compound & space group & theory & result & lab value \\
\hline
Mn2PdCuSb2 & R3m & r2SCAN & energy above the hull (EAH) 3 meV per atom; cohesive energy (E$_{coh}$) 3.57 eV per atom; electronic DOS g(E$_F$) 0.19 per eV per atom; band-structure Sommerfeld coefficient γ$_{band}$ 2.70 mJ/(mol K²); density 7.45 g/cc; formation energy per atom including spin-orbit coupling -0.311 eV per atom & - \\
Ti$_{10}$Si$_7$ & P$\bar{3}$1m, trigonal & r2SCAN & energy above the hull (EAH) 34 meV per atom; cohesive energy (E$_{coh}$) 5.45 eV per atom; electronic DOS g(E$_F$) 0.46 per eV per atom; band-structure Sommerfeld coefficient γ$_{band}$ 18.5 mJ/(mol K²); density 4.35 g/cc & - \\
WPd2Au & R-3m & r2SCAN & energy above the hull (EAH) 88 meV per atom; cohesive energy (E$_{coh}$) 4.90 eV per atom; electronic DOS g(E$_F$) 0.90 per eV per atom; band-structure Sommerfeld coefficient γ$_{band}$ 8.48 mJ/(mol K²); density 15.67 g/cc; formation energy per atom including spin-orbit coupling 0.002 eV per atom & - \\
AgSbSe$_2$ & I4$_1$/amd, tetragonal & r2SCAN & energy above the hull (EAH) 47 meV per atom; cohesive energy (E$_{coh}$) 2.81 eV per atom; electronic DOS g(E$_F$) 0.10 per eV per atom; band-structure Sommerfeld coefficient γ$_{band}$ 1.00 mJ/(mol K²); density 6.77 g/cc; formation energy per atom including spin-orbit coupling -0.189 eV per atom & AgSbSe2 (Fm-3m): formation enthalpy = -0.236 eV/atom (298 K, EMF); AgSbSe2 (halite, Fm-3m): density = 6.6 g/cm³ \\
Zr4FeIr & I422 & r2SCAN & energy above the hull (EAH) 75 meV per atom; cohesive energy (E$_{coh}$) 6.12 eV per atom; electronic DOS g(E$_F$) 0.77 per eV per atom; band-structure Sommerfeld coefficient γ$_{band}$ 10.86 mJ/(mol K²); density 8.56 g/cc; formation energy per atom including spin-orbit coupling -0.360 eV per atom & - \\
ZrRh & Pnma, orthorhombic & r2SCAN & energy above the hull (EAH) 0.0 meV per atom; cohesive energy (E$_{coh}$) 6.44 eV per atom; electronic DOS g(E$_F$) 0.41 per eV per atom; band-structure Sommerfeld coefficient γ$_{band}$ 1.94 mJ/(mol K²); density 8.91 g/cc & - \\
Y$_3$Mg$_3$IrPdCu & P$\bar{6}$, hexagonal & r2SCAN & energy above the hull (EAH) 0.0 meV per atom; cohesive energy (E$_{coh}$) 4.17 eV per atom; electronic DOS g(E$_F$) 0.73 per eV per atom; band-structure Sommerfeld coefficient γ$_{band}$ 15.57 mJ/(mol K²); density 6.14 g/cc; formation energy per atom including spin-orbit coupling -0.546 eV per atom & - \\
La$_2$Pt & Pnma, orthorhombic & r2SCAN & energy above the hull (EAH) 16 meV per atom; cohesive energy (E$_{coh}$) 5.41 eV per atom; electronic DOS g(E$_F$) 1.01 per eV per atom; band-structure Sommerfeld coefficient γ$_{band}$ 7.11 mJ/(mol K²); density 9.04 g/cc; formation energy per atom including spin-orbit coupling -0.890 eV per atom & - \\
Sr$_2$PtGa & P2$_1$/m, monoclinic & r2SCAN & energy above the hull (EAH) 11 meV per atom; cohesive energy (E$_{coh}$) 3.76 eV per atom; electronic DOS g(E$_F$) 0.51 per eV per atom; band-structure Sommerfeld coefficient γ$_{band}$ 4.80 mJ/(mol K²); density 6.30 g/cc; formation energy per atom including spin-orbit coupling -0.714 eV per atom & - \\
RhPt$_2$Ag & R$\bar{3}$m, rhombohedral & r2SCAN & energy above the hull (EAH) 50 meV per atom; cohesive energy (E$_{coh}$) 4.92 eV per atom; electronic DOS g(E$_F$) 1.11 per eV per atom; band-structure Sommerfeld coefficient γ$_{band}$ 10.48 mJ/(mol K²); density 16.29 g/cc; formation energy per atom including spin-orbit coupling -0.004 eV per atom & - \\
SrAg$_4$Sb$_2$ & R$\bar{3}$m, rhombohedral & r2SCAN & energy above the hull (EAH) 14 meV per atom; cohesive energy (E$_{coh}$) 2.99 eV per atom; electronic DOS g(E$_F$) 0.12 per eV per atom; band-structure Sommerfeld coefficient γ$_{band}$ 2.03 mJ/(mol K²); density 7.68 g/cc; formation energy per atom including spin-orbit coupling -0.362 eV per atom & - \\
La$_4$CoGa$_{12}$ & Im$\bar{3}$m, cubic & r2SCAN & energy above the hull (EAH) 130 meV per atom; cohesive energy (E$_{coh}$) 3.73 eV per atom; electronic DOS g(E$_F$) 0.41 per eV per atom; band-structure Sommerfeld coefficient γ$_{band}$ 16.5 mJ/(mol K²); density 6.95 g/cc & - \\
K$_3$U$_2$ZrS$_6$ & C2/m, monoclinic & r2SCAN+rVV10 & energy above the hull (EAH) 21 meV per atom; cohesive energy (E$_{coh}$) 5.03 eV per atom; electronic DOS g(E$_F$) 0.33 per eV per atom; band-structure Sommerfeld coefficient γ$_{band}$ 9.5 mJ/(mol K²); density 4.84 g/cc; formation energy per atom including spin-orbit coupling -1.752 eV per atom & - \\
Cr$_4$ZnGeN$_2$ & P$\bar{6}$m2, hexagonal & r2SCAN & energy above the hull (EAH) 102 meV per atom; cohesive energy (E$_{coh}$) 3.96 eV per atom; electronic DOS g(E$_F$) 0.54 per eV per atom; band-structure Sommerfeld coefficient γ$_{band}$ 10.16 mJ/(mol K²); density 6.62 g/cc & - \\
PdAgZn$_3$ & P2$_1$/m, monoclinic & r2SCAN & energy above the hull (EAH) 45 meV per atom; cohesive energy (E$_{coh}$) 2.53 eV per atom; electronic DOS g(E$_F$) 0.25 per eV per atom; band-structure Sommerfeld coefficient γ$_{band}$ 2.95 mJ/(mol K²); density 9.39 g/cc & - \\
Hf4CuSnC2 & P-6m2 & r2SCAN & energy above the hull (EAH) 100 meV per atom; cohesive energy (E$_{coh}$) 6.64 eV per atom; electronic DOS g(E$_F$) 0.69 per eV per atom; band-structure Sommerfeld coefficient γ$_{band}$ 13.04 mJ/(mol K²); density 11.68 g/cc; formation energy per atom including spin-orbit coupling -0.661 eV per atom & - \\
Y$_2$Co$_3$Ga & P6$_3$/mmc, hexagonal & r2SCAN & energy above the hull (EAH) 70 meV per atom; cohesive energy (E$_{coh}$) 4.48 eV per atom; electronic DOS g(E$_F$) 0.47 per eV per atom; band-structure Sommerfeld coefficient γ$_{band}$ 6.60 mJ/(mol K²); density 7.08 g/cc & - \\
Dy-Ni-Al compound DyNi3Al9 & R32 & r2SCAN & energy above the hull (EAH) 0.0 meV per atom; electronic DOS g(E$_F$) 0.17 per eV per atom; band-structure Sommerfeld coefficient γ$_{band}$ 5.3 mJ/(mol K²); density 4.68 g/cc & - \\
Cu$_2$AlS$_3$ & Imm2, orthorhombic & r2SCAN & energy above the hull (EAH) 4 meV per atom; cohesive energy (E$_{coh}$) 4.12 eV per atom; electronic DOS g(E$_F$) 0.55 per eV per atom; band-structure Sommerfeld coefficient γ$_{band}$ 7.80 mJ/(mol K²); density 3.83 g/cc & - \\
Hf$_4$CuZn$_3$ & P4/mmm, tetragonal & r2SCAN & energy above the hull (EAH) 43 meV per atom; cohesive energy (E$_{coh}$) 4.41 eV per atom; electronic DOS g(E$_F$) 0.62 per eV per atom; band-structure Sommerfeld coefficient γ$_{band}$ 11.76 mJ/(mol K²); density 11.59 g/cc; formation energy per atom including spin-orbit coupling -0.192 eV per atom & - \\
AgAu$_4$Ge & Amm2, orthorhombic & r2SCAN & energy above the hull (EAH) 103 meV per atom; cohesive energy (E$_{coh}$) 3.34 eV per atom; electronic DOS g(E$_F$) 0.27 per eV per atom; band-structure Sommerfeld coefficient γ$_{band}$ 3.90 mJ/(mol K²); density 15.2 g/cc; formation energy per atom including spin-orbit coupling 0.066 eV per atom & - \\
Cu$_2$TeS & P$\bar{4}$m2, tetragonal & r2SCAN & energy above the hull (EAH) 1 meV per atom; cohesive energy (E$_{coh}$) 3.44 eV per atom; electronic DOS g(E$_F$) 0.57 per eV per atom; band-structure Sommerfeld coefficient γ$_{band}$ 5.36 mJ/(mol K²); density 5.77 g/cc; formation energy per atom including spin-orbit coupling -0.192 eV per atom & - \\
Ti$_2$NiIr & Fm$\bar{3}$m, cubic & r2SCAN & energy above the hull (EAH) 37 meV per atom; cohesive energy (E$_{coh}$) 5.96 eV per atom; electronic DOS g(E$_F$) 0.87 per eV per atom; band-structure Sommerfeld coefficient γ$_{band}$ 8.16 mJ/(mol K²); density 10.15 g/cc; formation energy per atom including spin-orbit coupling -0.675 eV per atom & - \\
Sc$_6$Mg$_2$O & Fm$\bar{3}$m, cubic & r2SCAN & energy above the hull (EAH) 52 meV per atom; cohesive energy (E$_{coh}$) 4.07 eV per atom; electronic DOS g(E$_F$) 0.81 per eV per atom; band-structure Sommerfeld coefficient γ$_{band}$ 17.28 mJ/(mol K²); density 2.95 g/cc & - \\